Simulation summary

Within r²SCAN+rVV10, the (0001) trigonal CaYCuI6 surface [P312] is found to have a surface energy of 0.10 J/m2.